## cubic Ho10Mn13C18 in No. 217
DFT-r2SCAN results
mean Bader charge (Ho): 1.79 e
mean Bader charge (Mn): 0.59 e
mean Bader charge (C): -1.42 e

## Cs2Ag2Ni(SCN)6·2H2O in P21/c
r²SCAN+rVV10 results
energy of formation: -0.31 eV/atom

## Al3GeCN3 in Pm, (010) surface
DFT-r2SCAN results
surface ionization energy: 4.61 eV

## Y2IrAl4Ge2 in I4/mmm
DFT-r2SCAN results
highest phonon energy: 54 meV